{"formula": "Al1 Co1 Mn1 Pt1", "sg": "F4̄3m, No. 216", "case": "+0.5% biaxial strain in the (110) plane", "xc": "DFT-PBEsol", "volume per atom [A^3/atom]": 13.0}